First-principles data

Calculations on CuAl intermetallic (No. 198) with DFT (r2SCAN) yield a unit cell volume of 106.6 Å³, a number of formula units Z of 4 and a volume per atom of 13.32 Å³. With DFT (r2SCAN), we obtain for ZrPtSi (P63mc) a unit cell volume of 103.2 Å³ and a number of atoms in the cell of 6. Calculations on Ni3Au3InSn (Pmm2) with DFT-PBEsol yield a unit cell volume of 133.1 Å³ and a number of atoms in the cell of 8. With r2SCAN+rVV10, we obtain for CsHfV12Sn7Sb7 (P-6m2) a unit cell volume of 592.2 Å³ and a number of atoms in the cell of 28. With DFT (r2SCAN), we obtain for NbCuZn6 intermetallic (No. 225) a unit cell volume (32 atoms) of 465.0 Å³ and a volume per atom of 14.53 Å³. Calculations on Ti2CuZnSi4 (titanium copper zinc silicide) (No. 115) with PET-OMAD-S (machine-learned potential) yield a unit cell volume (8 atoms) of 108.4 Å³. With optB88-vdW, we obtain for InGa2PAs2 (I-4m2) a unit cell volume (12 atoms) of 293.7 Å³. With DFT (r2SCAN), we obtain for CaZr2O5 (calcium zirconium oxide) (No. 63) a unit cell volume of 472.0 Å³ and a number of atoms in the cell of 32. Calculations on Ba2CuGa4Ge3 (barium copper gallium germanide) (No. 115) with DFT (r2SCAN) yield a unit cell volume (Z = 1) of 221.6 Å³. Calculations on Ra2CrVO6 (Fm-3m) with r2SCAN+U yield a unit cell volume of 513.2 Å³, a number of formula units Z of 4 and a volume per atom of 12.83 Å³. Calculations on LiTaO3 (C2/m) with DFT (LDA) yield a unit cell volume (20 atoms) of 229.0 Å³. Calculations on BaTm2Se4 (barium thulium selenide) (No. 62) with DFT (r2SCAN) yield a unit cell volume (28 atoms) of 788.8 Å³. Calculations on Nb3Al3Si2C4 (P-3m1) with AM05 yield a unit cell volume (Z = 1) of 147.2 Å³. With EAM (force field), we obtain for NiCuAl intermetallic (No. 47) a unit cell volume (9 atoms) of 142.0 Å³. Calculations on Fe2Ir4Pt3 intermetallic (No. 12) with DFT-PBEsol (remark: not the ground state) yield a unit cell volume (18 atoms) of 249.1 Å³. With DFT-PBEsol, we obtain for TaGe (Cmcm) a unit cell volume of 131.4 Å³ and a number of atoms in the cell of 8.